Simulation summary

Task: estimate the r²SCAN+DMFT at 600 K with a fixed double counting, paramagnetic result for Co4H (P-3m1, trigonal) (double counting: fixed, kelvin: 600).
Answer: paramagnet's gap by DMFT 0.0 eV

Q: What does r²SCAN+rVV10 give for non-crystalline Hf0.52Si0.28La0.14Ti0.06O1.93 (remark: a learned potential made the glass)?
A: The density is 6.75 g/cm³.

Q: What does r2SCAN give for Fe3Ga2Te2 (C2/m)?
A: The bulk modulus is 29 GPa.

Q: What does r²SCAN+rVV10 with HSE06 band edges give for an orthorhombic Co2Si(001) contact on hexagonal GaS(0001) (remark: this method failed a lab check: a barrier's change between two metals on one substrate)?
A: The electron barrier is 0.65 eV and the hole barrier is 1.63 eV.

Task: estimate the r²SCAN+rVV10 result for SrPbCu2O2Se2 (P3m1, trigonal).
Answer: formation energy -1.1 eV/atom

Task: estimate the r²SCAN+rVV10 result for C15H6CuN7S (Pmn21).
Answer: bulk over shear modulus 2.15, longitudinal sound speed 3.98 km/s, transverse sound speed 2.13 km/s, mean sound speed 2.38 km/s, Debye temperature 309 K and minimum lattice thermal conductivity 0.87 W/(m K)

Task: estimate the r²SCAN with HSE06 band edges result for interstitial Mg in MgCdO2 (R3m) (in the growth that favours it most) (remark: further charges may be stable).
Answer: formation energy with Fermi level at valence band top (charge +2) -1.61 eV, formation energy with Fermi level at valence band top (charge +1) 0.32 eV and formation energy with Fermi level at valence band top (charge 0) 2.44 eV

Task: estimate the r2SCAN result for Pd4Pt4In (I4/mmm).
Answer: width of hyperbolic range 0.00 eV and mean interband ε2 from 800 to 2500 nm 55

Q: What does r²SCAN+U give for CuMg30MnO32 (P4/mmm)?
A: The electron mass (in the ab plane) is 8.9 m_e.

Q: What does HSE06 give for HfGe4O10 (Pbcn, orthorhombic)?
A: The computed band gap is 5.0 eV.

Q: What does r2SCAN give for an YHfPt4Ga2(11-20) slab (P-6m2, hexagonal) (8.6 Å film)?
A: The computed band gap is 0.0 eV.

Q: What does HSE06 give for carbon replacing oxygen (C_O) in non-crystalline La–Al–O (20 at.% La, 20 at.% Al and 60 at.% O) (remark: this method failed its lab check; a learned potential made the glass)?
A: The standard deviation over sites of the transition level above valence band (+2/+1) is 0.32 eV, the standard deviation over sites of the transition level above valence band (+1/0) is 0.47 eV, the standard deviation over sites of the transition level above valence band (0/-1) is 0.57 eV, the standard deviation over sites of the transition level above valence band (-1/-2) is 0.13 eV, the standard deviation over sites of the transition level above valence band (+1/-1) is 0.34 eV and the standard deviation over sites of the transition level above valence band (0/-2) is 0.32 eV.

Q: What does r2SCAN give for SrCa5Ga6 (Cmmm, orthorhombic)?
A: The reflectance (450 nm) is 54 %, the reflectance (550 nm) is 63 %, the reflectance (633 nm) is 71 % and the reflectance (650 nm) is 71 %.

Task: estimate the HSE06 result for a native copper interstitial (Cu_i) in La3Cu3Bi4 (I-43d, cubic).
Answer: transition level above valence band (+1/0) 0.54 eV and transition level below conduction band (+1/0) 0.00 eV

Task: estimate the r²SCAN+rVV10 result for Ca3La5Se8 (R-3m).
Answer: interband ε2 (0.5 eV) 25, interband ε2 (0.75 eV) 11, interband ε2 (1 eV) 3.4, interband ε2 (1.25 eV) 1.8, interband ε2 (1.5 eV) 1.3 and interband ε2 (2 eV) 2.7

Q: What does a model fitted to full electron-phonon transport (PBEsol, on bands fitted to HSE06's, with spin-orbit coupling) give for BaSn3S4 (Pm, monoclinic)?
A: The best power factor with holes, as a mean over directions, by a model fitted to full matrix elements is 5.6 μW/(cm K²).

Task: estimate the r2SCAN result for PdP4 (P2_1/c, monoclinic).
Answer: nearest neighbours (P–P) 2.21 Å and nearest neighbours (Pd–P) 2.44 Å

Task: estimate the r²SCAN+rVV10 result for Ba4Ge2Bi5 (P2/m).
Answer: permittivity at 633 nm (ε1) 3.1 and permittivity at 633 nm (ε2) 13

Q: What does r2SCAN give for barium indate (Ba2In2O5) (I-42m, tetragonal)?
A: The refractive indices for light polarised (across c) is 2.046 and the refractive indices for light polarised (along c) is 2.013.

Task: estimate the r²SCAN+rVV10, from the optical spectrum result for Dy3Ni6Ga2 (Im-3m, cubic).
Answer: plasma energy of the free electrons 2.19 eV

Task: estimate the r²SCAN+rVV10 result for Ba5O4 (I4/m, tetragonal).
Answer: nearest neighbours (Ba–O) 2.65 Å

Task: estimate the r²SCAN+rVV10 result for C13H18BrClO3 (P2_1, monoclinic).
Answer: electrons per atom (filled shells, C 2p) 2.8, band centre from the valence band top (filled shells, C 2p) -4.11 eV, electrons per atom (filled shells, H 1s) 0.7, band centre from the valence band top (filled shells, H 1s) -4.47 eV, electrons per atom (filled shells, O 2p) 4.5 and band centre from the valence band top (filled shells, O 2p) -3.04 eV

Task: estimate the HSE06 + SOC result for the In0.3125Al0.6875N/AlN heterojunction on a (0001) GaN substrate.
Answer: electron barrier from the first layer into the second 1.62 eV and computed second layer's gap 5.08 eV

Q: What does HSE06 give for K6HgSe4 (P6_3mc, hexagonal)?
A: The electronic permittivity is 3.77, the refractive index is 1.94, the birefringence is 0.031, the reflectance below the gap is 0.102 and the electronic polarisability is 41.4 Å³ per formula unit.

Task: estimate the r2SCAN result for YTiAs (I4/mmm, tetragonal).
Answer: mean Bader charge (Y) 1.46 e, mean Bader charge (Ti) 0.65 e and mean Bader charge (As) -2.11 e

Task: estimate the PET-OMat-S (machine-learned potential) result for Ga6AlN7 (I-4m2, tetragonal).
Answer: formation energy -0.6 eV/atom

Q: What does r²SCAN+U give for Cu2Mn3V(PO4)6 (P1)?
A: The site moments (V) is 0.80 μB.

Q: What does r²SCAN+U give for alluaudite-type AgNi3(HPO4)2(PO4)?
A: The mean Bader charge (Ag) is 0.72 e, the mean Bader charge (Ni) is 1.43 e, the mean Bader charge (H) is 0.67 e, the mean Bader charge (P) is 3.88 e and the mean Bader charge (O) is -1.50 e.

Q: What does LDA give for trimanganese silicide (Mn3Si) (Pm-3m, cubic)?
A: The net magnetic moment is 1.2 μB/atom.

Q: What does r²SCAN+rVV10 give for PtTe (R-3m, rhombohedral)?
A: The rms displacement along one axis at 0 K (Pt) is 0.031 Å and the rms displacement along one axis at 0 K (Te) is 0.036 Å.

Task: estimate the r2SCAN result for YCuSb (P-6m2, hexagonal).
Answer: formation energy -0.8 eV/atom

Task: estimate the r²SCAN+rVV10 result for HfSn2S5Se (Cm, monoclinic) (at 1 GPa).
Answer: longest distance from Sn to its first shell of neighbours 2.666 Å and change in volume -3.194 %